DFT results

HSE06 gives Sn5SSeTe3 [Cm] a volume of the conventional unit cell of 606.6 Å³ and a number of formula units Z of 2.

r2SCAN gives Na2Mg5Cu4 [I4/mmm] a cell volume V of 418.4 Å³, a number of atoms in the cell of 22 and a volume per atom of 19.02 Å³.